{"formula": "ScInSi2O7", "sg": "C2", "xc": "GGA-PBE", "unit cell volume (22 atoms) [Å³]": 267.0, "volume per atom [Å³]": 12.14}
{"formula": "Nb3HC2O", "sg": "P-3m1", "xc": "r²SCAN", "volume of the unit cell (Z = 2) [Å³]": 153.3}
{"formula": "RhPtGe", "sg": "F-43m", "xc": "vdW-DF2", "unit cell volume (Z = 4) [Å³]": 214.4, "volume per atom [Å³]": 17.87}
{"formula": "ScZrTi2As2", "sg": "I4mm", "xc": "MACE-MPA-0 (machine-learned potential)", "cell volume [Å³]": 211.3, "number of formula units Z": 2}